{"formula": "LaIrRhPt3", "sg": "Imma, #74", "xc": "AM05", "computed band gap [eV]": 0.00}
{"formula": "Cr3NiP2", "sg": "Pmc21, #26", "xc": "DFT (r2SCAN)", "mean Bader basin volume (Cr) [Å³]": 10.2, "mean Bader basin volume (Ni) [Å³]": 11.1, "mean Bader basin volume (P) [Å³]": 15.9}
{"formula": "Ce2NCl2F", "sg": "Ibam, #72", "xc": "r2SCAN+U", "gap slope with pressure [meV/GPa]": -59.0, "computed gap slope with log volume [eV]": 3.95, "computed least direct gap slope with log volume [eV]": 3.95, "log moment slope with log volume": 0.04, "hydrostatic bulk modulus [GPa]": 67.0}
{"formula": "AgC2O2", "sg": "P21/c, #14", "xc": "r2SCAN+rVV10", "magnetic moment [μB per atom]": 0.00}
{"formula": "Ba3Si6N2O12", "sg": "P-3", "xc": "DFT (r2SCAN)", "computed widest gap near the Fermi level [eV]": 5.330, "computed gap between filled and empty levels [eV]": 5.330, "expt.": "optical gap = 5.25 eV (powder, Tauc plot with exponent 1/2, diffuse reflectance)"}
{"formula": "gadolinium vanadate", "sg": "I41/a, #88", "xc": "DFT (r2SCAN)", "electron density of states mass [m_e]": 5.5, "effective density of conduction states at 300 K [per cm³]": 3.3e+20, "distance to the next conduction band of its spin [eV]": 0.03, "hole mass [m_e]": 3.2, "hole density of states mass [m_e]": 6.3, "effective density of valence states at 300 K [per cm³]": 3.9e+20}
{"formula": "rocksalt sodium fluoride", "sg": "Fm-3m, #225", "xc": "hybrid DFT (HSE06)", "computed least direct gap [eV]": 8.64, "expt.": "band gap = 11.5 eV"}
{"formula": "K2S(110) [Fm-3m]/Cu2ZnSnS4(100) [I-4] interface", "xc": "r2SCAN+rVV10 with HSE06 band edges", "valence offset (film less substrate) [eV]": -0.265, "conduction offset (film less substrate) [eV]": 1.76}
{"formula": "NiGe on AlSb(001)", "xc": "DFT (r2SCAN)", "interface energy [J/m²]": 0.827}
{"formula": "BaCu2Bi2", "sg": "P4/nmm, #129", "xc": "hybrid DFT (HSE06)", "lowest optical phonon at the zone centre (negative if imaginary) [cm⁻¹]": 20.52}
{"formula": "ZnWN2", "sg": "P63/mmc, #194", "case": "CB electrons", "xc": "r2SCAN with spin–orbit coupling", "remark": "The undoped crystal's own electrons and holes change the coefficient by 10 μV/K or more up to 10¹⁸ per cm³ at 600 K and up to 10¹⁹ at 900 K, and the second set's often at heavier doping and lower temperature too. Those values hang on the gap, and on giving electrons and holes the same relaxation time. r2SCAN usually makes a gap too narrow. HSE06 gives these bands a gap of 0.95 eV", "highest power factor over relaxation time (300 K) [×10¹⁰ W/(m K² s)]": 17, "highest power factor over relaxation time (600 K) [×10¹⁰ W/(m K² s)]": 48, "highest power factor over relaxation time (900 K) [×10¹⁰ W/(m K² s)]": 82}
{"formula": "KNa9Tl3", "sg": "C2/m, #12", "xc": "DFT (r2SCAN)", "resistivity times mean free path along worst axis [×10⁻¹⁶ Ω m²]": 34.0, "spin polarisation of current [%]": 19}
{"formula": "Fm-3m Li2O(111) on P-3m1 MgAl2C2(0001)", "xc": "r2SCAN+rVV10", "work of separation [J/m²]": 1.77, "shortest distance across [Å]": 2.08, "interface dipole [eV]": -3.68}
{"formula": "LaAuAs", "sg": "P3m1, #156", "xc": "DFT (PBEsol)", "density of states within about 0.2 eV of the Fermi level [states/eV per atom]": 0.669, "mean Fermi velocity [10⁵ m/s]": 3.579, "shear modulus (Hill average) [GPa]": 44.63, "Young's modulus (Hill average) [GPa]": 115.0, "elastic constant C11 [GPa]": 178.5, "elastic constant C12 [GPa]": 74.80}
{"formula": "NiPd6In", "sg": "P4/mmm", "xc": "r2SCAN with spin–orbit coupling", "orbital moments (spins along a, Ni) [μB]": 0.094, "orbital moments (spins along c, Ni) [μB]": 0.083}
{"formula": "Sc5PS5", "sg": "C2/m, #12", "xc": "DFT (r2SCAN)", "bulk modulus [GPa]": 89}
{"formula": "a-Zn23.4Hf10Zr4.6In3.8O58.2", "xc": "r2SCAN+rVV10", "remark": "a learned potential made the glass", "density [g/cm³]": 6.72}
{"formula": "potassium pentaselenide", "sg": "C2/m, #12", "xc": "r2SCAN+rVV10", "volume [Å³ per atom]": 28.1}
{"formula": "bcc Fe", "sg": "Im-3m", "xc": "DFT (r2SCAN)", "interband ε2 (3 eV)": 14, "interband ε2 (5 eV)": 5.8}
{"formula": "Cu2NiPSe4", "sg": "P1, #1", "xc": "hybrid DFT (HSE06)", "computed band gap [eV]": 0.44}
{"formula": "Ba2Sr6PtIn", "sg": "Fm-3m, #225", "xc": "DFT (r2SCAN)", "sizes of spin moments (with spin-orbit coupling, In) [μB]": 0.34, "net spin moment (with spin-orbit coupling) [μB per formula unit]": 0.59}
{"formula": "alpha-ThSi2-type lanthanum disilicide", "sg": "I41/amd, #141", "xc": "DFT (r2SCAN)", "density [g/cm³]": 4.94, "energy above competing phases [meV/atom]": -13, "cohesive energy [eV/atom]": 5.13, "states at Fermi level [per eV per atom]": 0.44, "expt.": "density = 5.17 g/cm³ (ThSi2 type)"}
{"formula": "Ti2PSe", "sg": "R3m, #160", "xc": "DFT (r2SCAN)", "nearest neighbours (Ti–P) [Å]": 2.43, "nearest neighbours (Ti–Se) [Å]": 2.66}
{"formula": "C4H5N9Zn", "sg": "P21/c, #14", "xc": "r2SCAN+rVV10", "exfoliation energy without relaxing the layer [meV/Å²]": 30.8, "layer spacing in the crystal [Å]": 5.91, "shortest contact between layers [Å]": 2.28}
{"formula": "AlBP2", "sg": "P-4m2", "case": "+0.5% biaxial strain in the (001) plane", "xc": "DFT (r2SCAN)", "volume [Å³ per atom]": 16.0}
{"formula": "AgC3O5N5", "sg": "P21/c, #14", "xc": "hybrid DFT (HSE06)", "computed least direct gap [eV]": 2.68, "computed band gap with spin-orbit coupling [eV]": 2.65}
{"formula": "InZr3F15", "sg": "R-3c, #167", "xc": "hybrid DFT (HSE06)", "computed band gap [eV]": 7.95}
{"formula": "Hf2ZrAu4Sn4", "sg": "I-42m", "xc": "DFT (r2SCAN)", "elastic constant (C11) [GPa]": 147, "elastic constant (C12) [GPa]": 88.3, "elastic constant (C13) [GPa]": 83.8, "elastic constant (C33) [GPa]": 143, "elastic constant (C44) [GPa]": 53.3, "elastic constant (C66) [GPa]": 57.6}
{"formula": "BaMnP2O7", "sg": "P-1", "xc": "r2SCAN+U shifted to the HSE06 gap", "refractive index at long wavelengths": 1.68, "electronic permittivity": 2.82, "refractive index at 589 nm": 1.69, "birefringence at long wavelengths": 0.017, "birefringence at 589 nm": 0.018, "Abbe number": 69}
{"formula": "Nb2Co", "sg": "I4/mcm, #140", "xc": "DFT (r2SCAN)", "bulk modulus [GPa]": 210}
{"formula": "GaCrF6", "sg": "R-3, #148", "xc": "r2SCAN+U", "isochoric specific heat at 298 K [J/(g K)]": 0.676}
{"formula": "cubic PTO", "sg": "Pm-3m, #221", "case": "(310) slab, top layer a half-occupied layer of O, then PbTiO, from the bulk band edges", "xc": "DFT (r2SCAN)", "surface ionization energy [eV]": 5.71, "expt.": "PbTiO3 (P4mm): surface ionisation energy = 6.9 eV (valence band maximum relative to vacuum)"}